Calculated properties

Within DFT (r2SCAN), Cs4Co2Mo2N7 (P-1) is found to have a largest atomic magnetic moment of 2.17 μB, a magnetic polarization J of 0.00 T and a magnetic energy difference ΔE = E_other − E_FM (lowest-energy other order) of -144 meV per magnetic atom.

Y2ScIr2 (P4/mbm) was studied in DFT (r2SCAN), where its absorption cross section per unit volume of a small sphere in water from 400 to 700 nm equals 13 μm²/μm³ and its absorption cross section per unit volume of a small sphere in water from 700 to 1350 nm equals 4.3 μm²/μm³.

Within HSE06 with spin–orbit coupling, the junction between Cd0.125Zn0.875O and ZnO grown on ZnO(0001) (remark: this method failed a lab check: barrier for holes) is found to have a valence band offset E_v(Cd0.125Zn0.875O) − E_v(ZnO) of 0.075 eV.

Within r2SCAN+rVV10, amorphous As20Ge15Se45Te20 (remark: a learned potential made the glass) is found to have a site-averaged As Born charge of 1.35 e, a site-averaged Ge Born charge of 2.46 e, a site-averaged Se Born charge of -1.31 e and a site-averaged Te Born charge of -0.25 e.

Bi3AlTe6 (Cmc2_1) was studied in r2SCAN+rVV10 shifted to the HSE06 gap, where its refractive index n (λ → ∞) equals 4.47, its high-frequency dielectric constant equals 20.0, its refractive index at 589 nm equals 5.32, its birefringence in the long-wavelength limit equals 0.519, its birefringence at 589 nm equals 0.270 and its threshold energy for direct absorption of 1 per micrometer equals 1.02 eV.

Hf5Zr6N15 (C2/m) was studied in DFT (r2SCAN), where its volume equals 13.5 Å^3/atom.

Within BLYP, Mg7Si4O14(OH)2 (C2) is found to have a ΔH_f of -2.69 eV atom⁻¹.

Cs2Th(BO3)2 (R-3m) was studied in r2SCAN shifted to the HSE06 gap, where its refractive index n (λ → ∞) equals 1.72, its high-frequency dielectric constant equals 2.96, its refractive index at 589 nm equals 1.74, its birefringence in the long-wavelength limit equals 0.077, its birefringence at 589 nm equals 0.083 and its V-number equals 54.

Holes in HfSiTe (P4/nmm) was studied in HSE06 with spin–orbit coupling, where its Seebeck coefficient at 600 K and a carrier concentration of 1e+18 cm⁻³ equals -4 uV/K, its Seebeck coefficient at 600 K and a carrier concentration of 1e+19 cm⁻³ equals -4 uV/K, its Seebeck coefficient at 600 K and a carrier concentration of 1e+20 cm⁻³ equals -4 uV/K and its Seebeck coefficient at 600 K and a carrier concentration of 1e+21 cm⁻³ equals -6 uV/K.

Y10Ga3Sb3 (10-10) (P-62m) (top layer GaSb, then 2 Y) was studied in DFT (r2SCAN), where its direction-averaged surface stress (tensile positive) equals 1.0 N/m.

Within DFT (r2SCAN), La2Pt4ZnGe3 (P-4m2) is found to have a 5d-projected local density of states at the Fermi level per eV per lanthanum atom of 0.71, a 4f-projected local density of states at the Fermi level per eV per lanthanum atom of 0.079, a 5d-projected local density of states at the Fermi level per eV per platinum atom of 0.32, a 3d-projected local density of states at the Fermi level per eV per zinc atom of 0.010, a 4s-projected local density of states at the Fermi level per eV per germanium atom of 0.029 and a 4p-projected local density of states at the Fermi level per eV per germanium atom of 0.40.

Within r2SCAN+rVV10, C9H9NO4 (P-1) is found to have an energy separation between the two highest valence bands of 0.20 eV.

Within r2SCAN+rVV10, LiTlHPO3 (C2) is found to have a mean phonon frequency ⟨ω⟩ for Li atoms of 445 1/cm, a mean phonon frequency ⟨ω⟩ for Tl atoms of 51 1/cm, a mean phonon frequency ⟨ω⟩ for H atoms of 1398 1/cm, a mean phonon frequency ⟨ω⟩ for P atoms of 570 1/cm and a mean phonon frequency ⟨ω⟩ for O atoms of 459 1/cm.

Within DFT (r2SCAN), NaInS2 (R-3m) is found to have a highest longitudinal-optic (LO) polar mode frequency of 316 1/cm.

Within hybrid DFT (HSE06), a niobium dopant on a titanium site paired with a titanium monovacancy in anatase TiO2 (remark: the host may rearrange around Nb_Ti–v_Ti(+2); another spin is within 0.1 eV) is found to have a net magnetic moment of the defect with charge +2 of 3 μB.

ScMnS3 (Pnma) was studied in DFT (r2SCAN), where its ΔH_f equals -1.49 eV atom⁻¹.

V4BC2 (Cmcm) was studied in DFT (r2SCAN), where its absorption cross section per unit volume of a small sphere in water from 400 to 700 nm equals 13 μm²/μm³ and its absorption cross section per unit volume of a small sphere in water from 700 to 1350 nm equals 4.2 μm²/μm³.

Within r2SCAN, against HSE06's band edges, interstitial F in Zr5Ti7O24 (Pc) is found to have a depth of the donor charge transition level from the CBM of 2.85 eV, an acceptor ionisation energy (E_A − E_V) of 1.99 eV and a depth ΔE of the deepest defect level from the closer of E_c and E_v of 1.99 eV.

KCoZnH6 (P312) was studied in hybrid DFT (HSE06), where its theoretical direct gap E_g^dir equals 4.14 eV and its theoretical E_g^SOC equals 3.20 eV.

Within r2SCAN+rVV10, TlPbI3 (001) (Cmcm) (top layer a half layer of TlI, then I) is found to have a change in distance of the outermost Tl atoms from the slab midplane on relaxation of -0.57 Å and a change in distance of the outermost I atoms from the slab midplane on relaxation of 0.14 Å.

Within DFT (PBEsol), La4Mg7Ge6 (C2/m) is found to have a B_0 of 61 GPa.

Within r2SCAN+rVV10 shifted to the HSE06 gap, Tl2HgSiTe4 (I-42m) is found to have a theoretical absorption threshold measured from the band-gap energy of 0.29 eV, a threshold energy for direct absorption of 10 per micrometer of 1.66 eV, a 589 nm absorption coefficient due to k-conserving transitions of 24 per μm and an ideal solar cell efficiency η (thickness L = 0.5 μm, direct absorption) of 22.2 %.

NbVSi (P4/nmm) was studied in DFT (r2SCAN), where its bulk resistivity at room temperature equals 21.7 uOhm cm.

MgNi6Al8 (R-3) was studied in DFT (r2SCAN), where its B_0 equals 134 GPa.